C14H9Cl2NO5 [P-1] by r2SCAN+rVV10 → electric field gradient (EFG) Vzz at nitrogen nuclei -2.19 ×10²¹ V/m², EFG asymmetry parameter η at the N site 0.25, size of the N NMR quadrupolar coupling CQ 1.08 MHz, position of the highest-frequency peak in the nitrogen NQR spectrum 0.881 MHz
Nb1 Ti2 [I4/mmm] by r2SCAN with spin–orbit coupling → MAE/V -0.24 MJ/m³, magneto-crystalline anisotropy energy E_MCA -0.040 meV per magnetic atom
Ca2 O7 P2 [P2_1/c] by r2SCAN → electron Fröhlich coupling constant 3.10, binding energy of the electron polaron 182 meV, electron effective mass including polaronic renormalisation 1.0 m₀, Frohlich coupling strength for holes 15.9, average longitudinal optical (LO) phonon energy 56 meV
Sc4Rh2PtIn [R-3m] by r2SCAN → interband ε2 averaged over 800–2500 nm 30
Y4Si2O7S3 [I41/amd], S vacancy, site 4a at 0 0.75 0.12, in the growth that favours it most by r2SCAN with HSE06 band edges (remark: further charges may be stable) → E_form (EF at midgap) 0.16 eV
Ag1 Zn1 Zr2 [P4/mmm] by HSE12s → softest optical mode frequency at q = 0 (negative if unstable) 100.9 cm-1
C14H20ClIrN2S [P-1] by r2SCAN+rVV10 → cohesion energy calculated with SO coupling 4.60 eV atom⁻¹
Ag1 Hf1 Nb1 [P4/nmm] by r2SCAN → unscreened free-carrier plasma energy ħω_p 4.90 eV, minimum unscreened plasma energy over polarizations 3.71 eV, position of the lowest plasmon resonance 11.45 eV, solar absorptance αs (opaque) 42 %, visible light transmission (VLT) through a 10 nm film 17 %, hyperbolic spectral bandwidth Δ(ħω) 0.00 eV